{"compound": "SnMn4SiO8", "space_group": "I-4m2, No. 119", "method": "DFT-r2SCAN", "net moment [μB/formula unit]": 0.00}
{"compound": "gadolinium cobalt scandium oxide Gd7CoSc8O16", "space_group": "R-3m, No. 166", "method": "DFT-HSE06", "remark": "the magnetic order is undecided", "total spin moment [μB/formula unit]": 10.18}
{"compound": "MnTaAsO2", "space_group": "Cmcm", "method": "DFT-r2SCAN", "total magnetic moment [μB per formula unit]": 0.00}
{"compound": "Nb-Fe compound NbFe2", "space_group": "Fd-3m, No. 227", "method": "r2SCAN+SOC", "total spin moment per formula unit [μB]": 4.41}
{"compound": "AlPO4", "space_group": "P21", "method": "DFT (LDA)", "magnetic moment [μB/formula unit]": 0.00}
{"compound": "Hf-V-Ru compound Hf4VRu", "space_group": "P4/mmm, No. 123", "method": "DFT (LDA)", "remark": "not the ground state", "total spin moment per formula unit [μB]": 2.14}
{"compound": "vanadium zinc nitride V3Zn2N", "space_group": "P4_132, No. 213", "method": "DFT-r2SCAN", "net magnetic moment [μB/formula unit]": 0.00}
{"compound": "Cu-Al compound Cu2Al", "space_group": "P-62m, No. 189", "method": "DFT-r2SCAN", "magnetic moment [μB per formula unit]": 0.00}